Computed values

crystal  space group  functional  result
Fe2Co4GaSi  #166  r²SCAN  interband part of Im ε(ω) at a photon energy of 0.5 eV 18; interband part of Im ε(ω) at a photon energy of 0.75 eV 5.7; interband part of Im ε(ω) at a photon energy of 1 eV 2.4; interband part of Im ε(ω) at a photon energy of 1.25 eV 2.1; interband part of Im ε(ω) at a photon energy of 1.5 eV 11; interband part of Im ε(ω) at a photon energy of 2 eV 32
Al0.3125Ga0.6875As/In0.0625Al0.9375As heterostructure, coherently strained to (001)-oriented Al0.25Ga0.75As  -  HSE06+SOC  conduction band step from Al0.3125Ga0.6875As to In0.0625Al0.9375As -0.113 eV; valence band step from In0.0625Al0.9375As to Al0.3125Ga0.6875As 0.328 eV; computed band gap of Al0.3125Ga0.6875As 1.714 eV; computed band gap of In0.0625Al0.9375As 1.929 eV